formula  symmetry  case  method  remark  result
Ca5Ag3(001)  I4/mcm  a half-occupied layer of Ag termination above 2 Ca  r2SCAN meta-GGA  -  surface energy 0.6 J m⁻²
Na5GeAs3  P21/c  -  r2SCAN meta-GGA  -  principal EFG component V_zz at the Ge site -3.44 ×10²¹ V/m²; EFG asymmetry (Ge) 0.85; size of the Ge NMR quadrupolar coupling C_Q 16.3 MHz; highest nuclear quadrupole resonance frequency of germanium 2.55 MHz
ReTeS  F-43m  conduction electrons  r2SCAN + SOC  The undoped crystal's own electrons and holes change the coefficient by 10 μV/K or more up to 10¹⁹ per cm³ at 300 K, up to 10²⁰ at 600 K and up to 10²¹ at 900 K, and the second set's often at heavier doping and lower temperature too. Those values, of which some even have their sign reversed, hang on the gap, and on giving electrons and holes the same relaxation time. r2SCAN usually makes a gap too narrow. HSE06 gives these bands a gap of 0.43 eV  Seebeck coefficient α for a doping density of 1e+18/cm³ at 900 K 121 uV/K; Seebeck coefficient α for a doping density of 1e+19/cm³ at 900 K 115 uV/K; Seebeck coefficient α for a doping density of 1e+20/cm³ at 900 K 24 uV/K; Seebeck coefficient α for a doping density of 1e+21/cm³ at 900 K -148 uV/K
CsNaHfO3  Cmcm  -  r2SCAN meta-GGA  -  rms displacement of Hf along the a axis at 298 K 0.085 Å; r.m.s. amplitude of vibration of hafnium parallel to the b axis at 298 K 0.084 Å; r.m.s. amplitude of thermal vibration of Hf along the c-axis at T = 298 K 0.070 Å; rms displacement of O along the a axis at 298 K 0.103 Å; r.m.s. amplitude of vibration of oxygen parallel to the b axis at 298 K 0.120 Å; r.m.s. amplitude of thermal vibration of O along the c-axis at T = 298 K 0.098 Å
K2Na3Pb  R-3m  -  r2SCAN meta-GGA  -  L* value 83; CIELAB a* -2; b* coordinate in CIELAB colour space 4; C* 5
Cs2SnBr2Cl2  I4/mmm  -  r2SCAN+rVV10 shifted to the HSE06 gap  -  calculated absorption onset energy minus bandgap 0.00 eV; threshold energy for direct absorption of 10 per micrometer 2.94 eV; α_dir(589 nm) 7.9 per μm; maximum theoretical PV efficiency for a 0.5-micrometer-thick absorber (direct absorption only) 22.7 %
Bi2Te2Se0.133S0.867  R-3m  random mixed crystal  r2SCAN+rVV10  -  ΔH_f -0.3 eV atom⁻¹
Zr2Co3Pt  R-3m  -  r2SCAN meta-GGA  -  bulk elastic modulus 170 GPa
Ga2SbAs  I-42d  -  r2SCAN+rVV10  -  mean on-site interatomic force constant (IFC) for Ga 141 N/m; mean on-site interatomic force constant (IFC) for Sb 163 N/m; mean on-site interatomic force constant (IFC) for As 172 N/m
Ba6Sr3Pt  Cmcm  -  r2SCAN meta-GGA  -  net spin moment with SOC 0.08 μB per formula unit
Nb14MoGa  P4/mmm  -  r2SCAN meta-GGA  -  absorptive part of the interband relative permittivity at 3 eV 18; absorptive part of the interband relative permittivity at 5 eV 17
Ba3Nb4O12  Im-3m  -  r2SCAN+rVV10  -  bulk elastic modulus 197 GPa
HfO2(−111) (baddeleyite type) covered by TiN(001)  -  -  r2SCAN+rVV10  this method failed a lab check: a work of adhesion's change between two substrates  interface separation energy 1.47 J m⁻²; work of adhesion (capped at twice the metal surface energy) 1.47 J m⁻²; contact angle (CA) 100 deg
LaRu2As2  I4/mmm  (101) surface, ending in As over Ru  r2SCAN meta-GGA  -  mean tensile surface stress (τ_11 + τ_22)/2 1.9 N/m
ZnSnAs2(110) on AlGaAs2(112) [zincblende (110)], fit 3  -  -  r2SCAN+rVV10  not checked against measurements  valence-band offset (film minus the substrate) 0.37 eV; conduction-band offset (film minus the substrate) -0.72 eV
Y2MgCoO6  R-3  -  r2SCAN+U  -  volume per atom 11 A^3/atom